Computed values

Crystal  Space group  Theory  Remark  Result
CaMg8Pd4  I4/mmm  r2SCAN  -  volume of the conventional unit cell (26 atoms) 498.9 Å³
orthorhombic K2PdP2  Cmcm, #63  r2SCAN  -  volume of the conventional unit cell (20 atoms) 491.6 Å³
rhombohedral RbCeTeS  R3m, #160  r2SCAN+rVV10  -  volume of the conventional unit cell (hexagonal axes) 411.6 Å³; number of atoms in the cell 12; volume per atom 34.30 Å³
orthorhombic BaCaHf2O6  Pmm2, #25  SevenNet-0 (machine-learned potential)  -  volume of the conventional unit cell 144.6 Å³; number of formula units Z 1
tetragonal TiSiO4  I4_1md, #109  r2SCAN  -  volume of the conventional unit cell 218.5 Å³; number of formula units Z 4; volume per atom 9.105 Å³
monoclinic Tl2PdHg2Cl8  C2/m, #12  rVV10  -  volume of the conventional unit cell 698.1 Å³; number of formula units Z 2
trigonal Li3YSc2S3Te3  P31m, #157  MS2  -  volume of the conventional unit cell 295.6 Å³; number of formula units Z 1
Rb2PdAs2  Cmcm  PBE  -  volume of the conventional unit cell 641.4 Å³; number of formula units Z 4
orthorhombic MoO3  -  PBE+D3  D3 may have made this false  volume of the conventional unit cell (16 atoms) 208.8 Å³
monoclinic CsBiMgTe3  P2_1/m, #11  r2SCAN+rVV10  -  volume of the conventional unit cell 478.6 Å³; number of atoms in the cell 12; volume per atom 39.88 Å³
Sc3Ni2Si7  Cmmm  PBEsol  -  volume of the conventional unit cell 353.5 Å³; number of formula units Z 2
CaPtFeSi2  I-4m2  PBEsol  -  volume of the conventional unit cell (Z = 2) 157.9 Å³; volume per atom 15.79 Å³
tetragonal ordered CuIn0.5Ga0.5Te2  I-42m, #121  PBEsol  -  volume of the conventional unit cell 449.6 Å³; number of atoms in the cell 16
rhombohedral Cd2PI  R3m, #160  PBEsol  -  volume of the conventional unit cell (hexagonal axes, 12 atoms) 368.9 Å³; volume per atom 30.74 Å³
orthorhombic ScRh2Sn2  Pmmn, #59  r2SCAN  -  volume of the conventional unit cell 191.2 Å³; number of atoms in the cell 10; volume per atom 19.12 Å³
trigonal GaAlBN3  P3m1, #156  PBE  -  volume of the conventional unit cell 56.89 Å³; number of formula units Z 1
YGaAlN3  Imm2  PET-MAD-S 1.6 (machine-learned potential)  -  volume of the conventional unit cell 131.1 Å³; number of atoms in the cell 12
trigonal HfTi2N3  P-3m1, #164  PBEsol  -  volume of the conventional unit cell (12 atoms) 120.2 Å³; volume per atom 10.02 Å³
tetragonal Ba3Lu2O7  I4/mmm, #139  SG4  -  volume of the conventional unit cell (24 atoms) 395.8 Å³
CH4N2O  Pnma  PET-OMat-S+D3(BJ) (machine-learned potential)  doubtful: it relaxed to a cell whose proportions differ from the given one's by over 8%  volume of the conventional unit cell 268.3 Å³; number of formula units Z 4; volume per atom 8.386 Å³
tetragonal ordered Sr0.5Ca0.5SnS2  P4mm, #99  r2SCAN  -  volume of the conventional unit cell (8 atoms) 201.6 Å³
monoclinic Li2Ni2Mo3O12  C2/c, #15  r2SCAN+U  -  volume of the conventional unit cell (76 atoms) 1011 Å³
rhombohedral Li2TlAsI6  R-3, #148  PET-MAD-S 1.6 (machine-learned potential)  -  volume of the conventional unit cell (hexagonal axes) 1166 Å³; number of atoms in the cell 30
monoclinic La4CoCu  P2_1/m, #11  r2SCAN  -  volume of the conventional unit cell 343.9 Å³; number of atoms in the cell 12; volume per atom 28.66 Å³
K2BaMo2O8  R-3m  HISS  -  volume of the conventional unit cell (hexagonal axes) 674.0 Å³; number of atoms in the cell 39; volume per atom 17.28 Å³
tetragonal SrZn2Al2  P4/mmm, #123  PBEsol  -  volume of the conventional unit cell (Z = 1) 99.77 Å³; volume per atom 19.95 Å³
Cd2SiGeO6  R3  AM05  -  volume of the conventional unit cell (hexagonal axes, 30 atoms) 329.6 Å³
Cr2B  I4/mcm  PBEsol  -  volume of the conventional unit cell 109.5 Å³; number of atoms in the cell 12; volume per atom 9.125 Å³
triclinic Ta2Ga2O2BrCl7  P1, #1  rev-vdW-DF2  -  volume of the conventional unit cell 328.0 Å³; number of formula units Z 1
rhombohedral ZrSi4N5  R-3m, #166  MACE-MPA-0 (machine-learned potential)  -  volume of the conventional unit cell (hexagonal axes, 30 atoms) 340.2 Å³
orthorhombic AcAsTe  Pnma, #62  r2SCAN+rVV10  -  volume of the conventional unit cell (Z = 4) 372.7 Å³; volume per atom 31.06 Å³
orthorhombic AlPt  Pmma, #51  EAM (force field)  -  volume of the conventional unit cell (4 atoms) 61.24 Å³